Simulation summary

Q: What does r2SCAN+rVV10 with HSE06 band edges give for Ni$_{2}$Si(001) deposited on Bi$_{2}$MgO$_{6}$(101) (remark: this method failed a lab check: a barrier's change between two metals on one substrate)?
A: The n-type Schottky barrier height is -0.739 eV and the p-type Schottky barrier height is 1.81 eV.

Q: What does r2SCAN+rVV10 with HSE06 band edges give for ThN(110) deposited on Sr$_{2}$NBr(10-11), lattice match 2 (remark: this method failed a lab check: a barrier's change between two metals on one substrate)?
A: The n-type Schottky barrier height is 0.677 eV and the p-type Schottky barrier height is 2.20 eV.

Task: estimate the r2SCAN+rVV10 with HSE06 band edges result for VP(10-10) deposited on Zr$_{2}$N$_{2}$S(0001) (remark: this method failed a lab check: a barrier's change between two metals on one substrate).
Answer: n-type Schottky barrier height 0.07 eV and p-type Schottky barrier height 1.36 eV

Task: estimate the r2SCAN meta-GGA result for interfacial W_Ti in TiSi(001)/Si(111) (1.95×10¹⁴ per cm²) (remark: an idealized interface; this method failed its lab check).
Answer: electron Schottky barrier height 0.13 eV and Schottky barrier height for holes 0.64 eV

Task: estimate the r2SCAN with HSE06 band edges result for HfRh$_{3}$ in contact with N-terminated diamond(100) (remark: this method failed its lab check).
Answer: n-type Schottky barrier height 3.23 eV and p-type Schottky barrier height 2.07 eV

Task: estimate the r2SCAN+rVV10 with HSE06 band edges result for Pr(0001) deposited on HfSiO$_{4}$(101) (remark: this method failed a lab check: a barrier's change between two metals on one substrate; 4f levels left out).
Answer: n-type Schottky barrier height 2.51 eV and p-type Schottky barrier height 4.78 eV

Q: What does r2SCAN+rVV10 with HSE06 band edges give for NiSi(001) deposited on InSe(0001) [P-6m2] (remark: this method failed a lab check: a barrier's change between two metals on one substrate)?
A: The n-type Schottky barrier height is -0.25 eV and the p-type Schottky barrier height is 1.35 eV.

Task: estimate the r2SCAN+rVV10 with HSE06 band edges result for YNi$_{2}$(110) deposited on Sr$_{3}$BiN(110) (remark: this method failed a lab check: a barrier's change between two metals on one substrate).
Answer: n-type Schottky barrier height -0.150 eV